Formula  Space group  Theory  Magnetic moment [μB/formula unit]
tetragonal potassium orthosilicate  P-42_1c  r²SCAN  0.00